Task: estimate the SevenNet-0+D3(BJ) (machine-learned potential) result for ordered MgZr1.5Ti0.5O5 [Cm, no. 8].
Answer: unit-cell volume (32 atoms) 420.3 Å³

Q: What does r²SCAN give for RbLi4Cu3F12 [Im-3, no. 204]?
A: The unit cell volume is 427.6 Å³, the number of formula units Z is 2 and the volume per atom is 10.69 Å³.

Task: estimate the GGA-PBEsol result for Pt2Al3Ga [Pn-3m, no. 224].
Answer: unit cell volume 205.1 Å³ and number of formula units Z 2

Task: estimate the r²SCAN result for PdPtSe4 [P21/c].
Answer: cell volume V 239.7 Å³ and number of formula units Z 2

Q: What does PET-MAD-S 1.6 (machine-learned potential) give for Nb4VC2N3 [P-6m2, no. 187]?
A: The cell volume V (Z = 1) is 107.4 Å³ and the volume per atom is 10.74 Å³.

Q: What does r²SCAN give for Ti4PtC2 [Cmcm, no. 63]?
A: The conventional cell volume (28 atoms) is 366.0 Å³ and the volume per atom is 13.07 Å³.

Q: What does LDA give for Ga2Al4P3Sb3 [P-4m2, no. 115]?
A: The conventional cell volume is 285.3 Å³ and the number of formula units Z is 1.

Task: estimate the r²SCAN+D3(BJ)-ATM result for InAl3PAs3 [Pmm2, no. 25].
Answer: volume of the conventional unit cell 186.2 Å³, number of formula units Z 1 and volume per atom 23.27 Å³

Q: What does r²SCAN give for ThCoP [P-6m2]?
A: The unit cell volume (3 atoms) is 54.18 Å³.

Q: What does GGA-PBEsol give for ordered Mg0.25Hg0.75Se0.25Te0.75 [R3m, no. 160]?
A: The cell volume V (hexagonal axes, 24 atoms) is 781.5 Å³.

Task: estimate the MACE-MPA-0 (machine-learned potential) result for CdGeBi2 [I-42d, no. 122].
Answer: unit cell volume (Z = 4) 570.5 Å³

Task: estimate the PET-MAD-S 1.6 (machine-learned potential) result for Pt10SnPb [Pmmm].
Answer: unit cell volume 195.6 Å³ and number of formula units Z 1

Q: What does r²SCAN give for Ni3PdPt4Sn4 [Cm, no. 8]?
A: The cell volume (24 atoms) is 394.9 Å³ and the volume per atom is 16.45 Å³.

Task: estimate the MACE-MPA-0 (machine-learned potential) result for PtCo2PdNi4 [Pmmm, no. 47].
Answer: unit cell volume 97.96 Å³ and number of atoms in the cell 8

Q: What does r²SCAN give for LiNi7Mo8O32 [Pm, no. 6]?
A: The unit cell volume (48 atoms) is 579.4 Å³ and the volume per atom is 12.07 Å³.

Task: estimate the PET-OMAD-S (machine-learned potential) result for SiSn [I-4, no. 82].
Answer: volume of the unit cell 530.7 Å³, number of formula units Z 10 and volume per atom 26.54 Å³